* cubic Mn2RuIn (space group F-43m, cubic): MACE-MPA-0 (machine-learned potential) (remark: without LO-TO splitting) highest optical phonon frequency at Γ 205 cm⁻¹
* TmFe2Si2 (space group I4/mmm): r2SCAN Curie temperature excluding 4f moments 947 K, MFA critical temperature neglecting the 4f magnetic moments 1640 K, Curie–Weiss temperature excluding 4f moments 1640 K, magnon band width 742 meV